Simulation summary

| Compound | Space group | Method | Result |
|---|---|---|---|
| Sr2PdPt3In4 intermetallic | P-4m2 | r²SCAN | energy above hull (E_hull) 7 meV per atom; E_coh per atom 4.22 eV/atom; DOS at EF 0.47 per eV per atom; γ_band 11.1 mJ/(mol K²); crystallographic density Dx 9.40 g/cc; ΔHf (incl. SOC) -0.764 eV/atom |
| CrZn15 intermetallic | P-6m2 | r²SCAN | energy above hull (E_hull) 22 meV per atom; E_coh per atom 1.60 eV/atom; DOS at EF 0.22 per eV per atom; γ_band 8.3 mJ/(mol K²); crystallographic density Dx 7.59 g/cc |